Simulation summary

With DFT-PBEsol, we obtain for Ta2Nb9 (C2/m) a conventional cell volume (22 atoms) of 384.9 Å³. With rev-vdW-DF2, we obtain for Ti2MnPt2CuAl2 (P-4m2) a conventional cell volume (8 atoms) of 112.2 Å³. With DFT-r2SCAN, we obtain for Ti2PSe2 (P63/mmc) a conventional cell volume of 595.8 Å³ and a number of atoms in the cell of 30. Calculations on BaPd2Si2 (P4/mmm) with DFT-r2SCAN yield a conventional cell volume of 100.8 Å³ and a number of atoms in the cell of 5. Calculations on Ru2Hf2C3 (C2/m) with DFT-r2SCAN yield a conventional cell volume of 173.9 Å³, a number of formula units Z of 2 and a volume per atom of 12.42 Å³. Calculations on RhPt5Al4 (P4/mmm) with DFT-HSE06 yield a conventional cell volume of 143.0 Å³ and a number of formula units Z of 1. With RPBE, we obtain for Li2AgSn (Fm-3m) a conventional cell volume of 290.3 Å³, a number of formula units Z of 4 and a volume per atom of 18.15 Å³. Calculations on SrYTe2 (R-3m) with DFT-PBE yield a conventional cell volume (hexagonal axes) of 394.6 Å³ and a number of atoms in the cell of 12.